Simulation summary

Boltzmann equation in r2SCAN gives AlFO in P-6m2, #187 (temperature: 300) a mean phonon thermal conductivity at 300 K calculated with the r2SCAN functional of 55.5 W/m·K, a κ_lat along the lowest-conductivity axis (T = 300 K, BTE, r²SCAN) of 45.81 W/m·K, a ratio of largest to smallest principal lattice thermal conductivity at 300 K from the phonon Boltzmann equation at the r²SCAN level of 1.63, a mean relative phonon linewidth at 300 K (BTE, r2SCAN) of 0.96 % and a fractional contribution of intermode tunnelling to κ_ph at T = 300 K from the phonon Boltzmann equation in r2SCAN of 0.35 %.